DFT results

| Crystal | Space group | Theory | Result |
|---|---|---|---|
| Hf3Pt2FeAl3 | P-62m | DFT-r2SCAN | unit cell volume 151.1 Å³; number of formula units Z 1 |
| Cs3ReH8 | I-42m | DFT-r2SCAN | unit cell volume (24 atoms) 409.0 Å³; volume per atom 17.04 Å³ |
| Sn2Te | Cmcm | optB86b-vdW | unit cell volume 435.7 Å³; number of atoms in the cell 12; volume per atom 36.31 Å³ |
| Th3P4-type La3Te4 | - | HSEsol | unit cell volume 871.4 Å³; number of atoms in the cell 28 |
| Al3GaAs4 | P-43m | PBE+D3 | unit cell volume 185.4 Å³; number of formula units Z 1 |
| Bi31FeO32Se16 | P4mm | DFT-r2SCAN | unit cell volume (Z = 1) 1482 Å³ |
| NaCl-type barium monotelluride | - | RPBE | unit cell volume 368.4 Å³; number of formula units Z 4 |
| MgTaCo2 | P4/mmm | MACE-MPA-0 (machine-learned potential) | unit cell volume (4 atoms) 56.89 Å³ |